DFT results

compound & space group & functional & result \\
\hline
VNi15Sn4 & P4/mmm & r2SCAN & V 3d PDOS at E_F (states/eV/V atom) 0.35; Ni 3d PDOS at E_F (states/eV/Ni atom) 0.24; Sn 5s PDOS at E_F (states/eV/Sn atom) 0.003; Sn 5p PDOS at E_F (states/eV/Sn atom) 0.15 \\
orthorhombic Mg₂NiP & Amm2, No. 38 & r2SCAN & Ni 3d PDOS at E_F (states/eV/Ni atom) 0.54; P 3p PDOS at E_F (states/eV/P atom) 0.53 \\
Ba2Ag6ZnSn & R-3m & r2SCAN & Ba 5d PDOS at E_F (states/eV/Ba atom) 0.57; Ag 4d PDOS at E_F (states/eV/Ag atom) 0.030; Zn 3d PDOS at E_F (states/eV/Zn atom) 0.005; Sn 5s PDOS at E_F (states/eV/Sn atom) 0.041; Sn 5p PDOS at E_F (states/eV/Sn atom) 0.38 \\
monoclinic HfTi₃Bi & C2/m, No. 12 & r2SCAN & Hf 5d PDOS at E_F (states/eV/Hf atom) 0.46; Ti 3d PDOS at E_F (states/eV/Ti atom) 0.55; Bi 6s PDOS at E_F (states/eV/Bi atom) 0.012; Bi 6p PDOS at E_F (states/eV/Bi atom) 0.10 \\
Hf4SiN3 & P63/mmc & r2SCAN & Hf 5d PDOS at E_F (states/eV/Hf atom) 0.49; Si 3p PDOS at E_F (states/eV/Si atom) 0.37; N 2p PDOS at E_F (states/eV/N atom) 0.11 \\
Ca8Sn2Bi & C2/m & r2SCAN & Ca 3d PDOS at E_F (states/eV/Ca atom) 0.33; Sn 5s PDOS at E_F (states/eV/Sn atom) 0.007; Sn 5p PDOS at E_F (states/eV/Sn atom) 0.058; Bi 6s PDOS at E_F (states/eV/Bi atom) 0.005; Bi 6p PDOS at E_F (states/eV/Bi atom) 0.067 \\
monoclinic Ba₃PtGa₃ & C2/m, No. 12 & r2SCAN & Ba 5d PDOS at E_F (states/eV/Ba atom) 0.38; Pt 5d PDOS at E_F (states/eV/Pt atom) 0.20; Ga 4s PDOS at E_F (states/eV/Ga atom) 0.020; Ga 4p PDOS at E_F (states/eV/Ga atom) 0.51 \\
tetragonal Y₃MnPt₁₂ & P4/mmm, No. 123 & r2SCAN & Y 4d PDOS at E_F (states/eV/Y atom) 0.27; Mn 3d PDOS at E_F (states/eV/Mn atom) 0.29; Pt 5d PDOS at E_F (states/eV/Pt atom) 0.84 \\
monoclinic Sc₂MnGe₂ & C2/m, No. 12 & r2SCAN & Sc 3d PDOS at E_F (states/eV/Sc atom) 0.47; Mn 3d PDOS at E_F (states/eV/Mn atom) 0.27; Ge 4s PDOS at E_F (states/eV/Ge atom) 0.008; Ge 4p PDOS at E_F (states/eV/Ge atom) 0.090 \\
hexagonal BaSrIn₂Sn₂ & P6₃/mmc, No. 194 & r2SCAN & Ba 5d PDOS at E_F (states/eV/Ba atom) 0.17; Sr 4d PDOS at E_F (states/eV/Sr atom) 0.10; In 5s PDOS at E_F (states/eV/In atom) 0.036; In 5p PDOS at E_F (states/eV/In atom) 0.057; Sn 5s PDOS at E_F (states/eV/Sn atom) 0.021; Sn 5p PDOS at E_F (states/eV/Sn atom) 0.060 \\
Zr2FeAu & P4/mmm & r2SCAN & Zr 4d PDOS at E_F (states/eV/Zr atom) 0.81; Fe 3d PDOS at E_F (states/eV/Fe atom) 0.55; Au 5d PDOS at E_F (states/eV/Au atom) 0.14 \\
tetragonal ScFeSi & I4/mmm, No. 139 & r2SCAN & Sc 3d PDOS at E_F (states/eV/Sc atom) 0.80; Fe 3d PDOS at E_F (states/eV/Fe atom) 0.70; Si 3p PDOS at E_F (states/eV/Si atom) 0.18 \\
tetragonal TiV₃Fe₄ & P4/mmm, No. 123 & r2SCAN & Ti 3d PDOS at E_F (states/eV/Ti atom) 0.50; V 3d PDOS at E_F (states/eV/V atom) 0.76; Fe 3d PDOS at E_F (states/eV/Fe atom) 0.59 \\
rhombohedral Ti₂CuAl₃ & R3̄m, No. 166 & r2SCAN & Ti 3d PDOS at E_F (states/eV/Ti atom) 0.81; Cu 3d PDOS at E_F (states/eV/Cu atom) 0.072; Al 3p PDOS at E_F (states/eV/Al atom) 0.14 \\
hexagonal Nb & P6₃/mmc, No. 194 & r2SCAN & Nb 4d PDOS at E_F (states/eV/Nb atom) 0.55 \\
Sr2Ni4GeAs3 & P-4m2 & r2SCAN & Sr 4d PDOS at E_F (states/eV/Sr atom) 0.35; Ni 3d PDOS at E_F (states/eV/Ni atom) 0.75; Ge 4s PDOS at E_F (states/eV/Ge atom) 0.092; Ge 4p PDOS at E_F (states/eV/Ge atom) 0.31; As 4s PDOS at E_F (states/eV/As atom) 0.040; As 4p PDOS at E_F (states/eV/As atom) 0.43 \\